Crystal; Space group; Case; Method; Remark; Result
YSc2Pt2In3; Amm2; -; r2SCAN; metallic, and in good metals electrons carry most of the heat; "B/G 2.30; compressional wave velocity 4.14 km s⁻¹; transverse sound velocity 2.17 km s⁻¹; mean acoustic wave velocity 2.43 km s⁻¹; Debye temperature 261 K; minimum lattice thermal conductivity 0.61 W/mK"
Sc2NiPt; Fm-3m; -; r2SCAN; -; "average Bader volume of Sc 10.4 Å³; average Bader volume of Ni 18.8 Å³; average Bader volume of Pt 27.4 Å³"
ScNiRu2Ga4; R-3m; -; r2SCAN; -; "EFG tensor eigenvalue V_zz for Sc -0.73 ×10²¹ V/m²; (V_xx − V_yy)/V_zz at the Sc site 0.00; modulus of the scandium nuclear quadrupole coupling e²Qq/h 3.88 MHz; highest nuclear quadrupole resonance frequency of scandium 0.831 MHz; EFG tensor eigenvalue V_zz for Ni 1.53 ×10²¹ V/m²; (V_xx − V_yy)/V_zz at the Ni site 0.00"
KHF; C2/m; -; r2SCAN+rVV10; -; "energy above hull (E_hull) 50 meV/atom; E_coh per atom 3.31 eV per atom; ρ 1.95 g/cm³"
Cs2LiScSb2; Ibam; -; r2SCAN+rVV10; -; "average Bader volume of Cs 41.8 Å³; average Bader volume of Li 4.5 Å³; average Bader volume of Sc 13.8 Å³; average Bader volume of Sb 58.3 Å³"
FrGaCr2O8; P-3; -; r2SCAN+U; -; "average Bader charge of Fr 0.95 e; average Bader charge of Ga 2.11 e; average Bader charge of Cr 2.23 e; average Bader charge of O -0.94 e"
La2Pt4AuAl3; P-4m2; -; r2SCAN; -; "average Bader charge of La 1.65 e; average Bader charge of Pt -1.93 e; average Bader charge of Au -0.78 e; average Bader charge of Al 1.74 e"
C10H28Cl4N4O4; P-1; -; r2SCAN+rVV10; -; "hole effective mass m_h* at 8° to the [110] axis 4.7 m_e; hole effective mass m_h* at 17° to the [01−1] axis 15 m_e; hole effective mass m_h* at 12° to the [10−1] axis 25 m_e"
PbMoF6; P312; +3% uniaxial strain along [0001], other dimensions held; sX-LDA; -; total magnetic moment per atom 0.2 Bohr magnetons per atom
MgNiGe; Pnma; -; r2SCAN; -; "mean linear CTE at 300 K 14.2 ppm/°C; average linear thermal expansion coefficient between 300 and 1000 K 15.0 ppm/°C; α_L (full QHA, 300 K) 15.2 ppm/°C; electronic thermal expansion coefficient α_el 0.1 ppm/°C; Gruneisen constant at 300 K 1.69; rate of pressure rise with temperature at constant volume at 300 K 4.4 MPa/K"
Cu3Mg2SbO6; R-3c; -; r2SCAN; -; bulk elastic modulus 131 GPa
TaV2B4; Immm; -; r2SCAN; -; "shear modulus G 236 GPa; modulus of elasticity 561 GPa; Poisson's ratio σ 0.19; ρ 8.52 g/cm³; K 298 GPa; universal anisotropy factor A_U 0.10"
TbFe4Al9Si6; P42/nmc; -; r2SCAN; -; "5d-projected local density of states at the Fermi level per eV per terbium atom 0.069; 3d-projected local density of states at the Fermi level per eV per iron atom 0.097; 3p-projected local density of states at the Fermi level per eV per aluminum atom 0.016; 3p-projected local density of states at the Fermi level per eV per silicon atom 0.034"
Rb3Ce3NpS8; R-3m; -; r2SCAN+rVV10; -; "energy above hull (E_hull) 18 meV/atom; E_coh per atom 5.07 eV per atom; ρ 4.18 g/cm³; energy of formation including the spin-orbit interaction -2.053 eV per atom"
C4H16CaCl2N8O4; P21/c; -; r2SCAN+rVV10; -; "EFG tensor eigenvalue V_zz for Ca 2.96 ×10²¹ V/m²; (V_xx − V_yy)/V_zz at the Ca site 0.55; modulus of the calcium nuclear quadrupole coupling e²Qq/h 2.92 MHz; highest nuclear quadrupole resonance frequency of calcium 0.606 MHz; EFG tensor eigenvalue V_zz for Cl 1.97 ×10²¹ V/m²; (V_xx − V_yy)/V_zz at the Cl site 0.85"
La2GdMg3Ir2Pd; Amm2; -; r2SCAN; -; "average Bader volume of La 22.7 Å³; average Bader volume of Gd 18.9 Å³; average Bader volume of Mg 7.8 Å³; average Bader volume of Ir 35.8 Å³; average Bader volume of Pd 40.7 Å³"
Pnma NiSi(001) on R-3m CdCl2(0001); -; -; r2SCAN+rVV10; -; "minimum interfacial distance 2.27 Å; interface dipole 0.137 eV"
CaBi2FeO6; R3; -; r2SCAN+U; -; "band-gap shift per unit pressure 2.2 meV/GPa; theoretical slope of E_g versus the natural logarithm of volume -0.23 eV; theoretical hydrostatic deformation potential of the lowest direct gap (dE/d ln V) -0.05 eV; slope of ln(magnetic moment) vs. ln(volume) 0.03; K 107 GPa"
Rb2Mg3F8; C2/m; -; r2SCAN; -; conduction-band effective mass 0.58 m_e
AlPS3; C2/m; -; HLE16; -; conduction-band effective mass 0.44 m_e
K2Na2PoTe; P4mm; 1 + 1 superlattice; mBJ+SOC; -; conduction-band effective mass 0.29 m_e
HfTe4; P4/mcc; -; Boltzmann equation in the hybrid HSE06; "without scattering by electrons; metallic, and in good metals electrons carry most of the heat; the lattice part leaves out scattering by electrons, so may be too high"; "r²SCAN Wiedemann-Franz electronic thermal conductivity κ_el at 300 K 9.30 W/mK; ratio of largest to smallest principal lattice thermal conductivity at 300 K from the phonon Boltzmann equation at the HSE06 level 1.69; κ_L along the lowest-κ direction at 300 K (HSE06, BTE) 2.84 W/mK; average lattice thermal conductivity at 300 K (HSE06) 3.5 W/mK"
Ti4BN3; R-3m; -; PET-OMAD-S (machine-learned potential); -; "elastic stiffness constant C44 186.1 GPa; Poisson's ratio (Voigt–Reuss–Hill average) 0.255; longitudinal sound velocity v_l (polycrystalline) 8.982 km s⁻¹; shear sound speed (polycrystalline) 5.152 km s⁻¹; Debye temperature derived from elastic moduli 798.8 K"
TeSe2; C2; at 300 K; r2SCAN+rVV10; -; "50% quantile of the κ_L-weighted phonon frequency distribution for a 100 nm grain size 40 cm^-1; 90% quantile of the κ_L-weighted phonon frequency distribution for a 100 nm grain size 89 cm^-1"
GaVS2; P-6m2; -; r2SCAN; -; "V–S nearest-neighbor distance 2.33 Å; Ga–S nearest-neighbor distance 2.59 Å"
Sr2TaIr4Ge3; P-4m2; 193Ir Mössbauer spectrum; r2SCAN; -; mean isomer shift δ with respect to metallic iridium 0.45 mm/s
S in place of As at the interface of Pd(001) on GaAs(001); -; 1.56×10¹⁴ per cm²; HSE06; "the reference site may not be converged; an idealized interface; the same calculation in r2SCAN failed its lab check on Si and Ge"; segregation energy from bulk GaAs -1.21 eV
TaRh2Zn; Fm-3m; -; r2SCAN; -; "small-sphere absorption in water over the 400–700 nm range 7.9 μm²/μm³; small-sphere absorption in water over the 700–1350 nm range 5.8 μm²/μm³"
SrZn2N2; P-3m1; at 300 K; r2SCAN; -; "third-order force as a percentage of the second-order force for classical thermal displacements 19; percentage share of four-phonon interactions in the scattering of heat-conducting phonons 7; percentage contribution of tunneling to thermal conductivity 3"
AgZnSn; C2/m; -; r2SCAN; -; Fermi-level density of states g(E_F) in the presence of SOC 0.29 per eV per atom
Pr2Ru2O7; Fd-3m; -; r2SCAN; -; "vibrational Helmholtz free energy at 50 K 61 meV/atom; vibrational Helmholtz free energy at 100 K 59 meV/atom; vibrational Helmholtz free energy at 200 K 50 meV/atom; vibrational Helmholtz free energy at 298 K 32 meV/atom; vibrational Helmholtz free energy at 600 K -58 meV/atom; vibrational Helmholtz free energy at 1000 K -234 meV/atom"
α-ZnAl2S4(100)/sillenite Bi12GeO20(100) stack; -; -; r2SCAN+rVV10; -; minimum interfacial distance 1.76 Å